Compound  Symmetry  Case  Method  Tensile surface stress τ averaged over in-plane directions [N/m]
Sr2CoAuN  P4/mmm  (001) surface, ending in half a plane of CoAu over Sr2N  DFT (r2SCAN)  0.9
Al₆PtLa₂Si₄(101̄1) slab  R3̄m  top layer La, then Al  DFT (r2SCAN)  0.1
ditantalum carbide(101) slab  Pnma  top layer Ta, then Ta and Ta  DFT (r2SCAN)  2.5
LaRh2Ga2  P4/nmm  (100) surface, ending in LaRh2Ga2 over LaRh2Ga2  DFT (r2SCAN)  1.4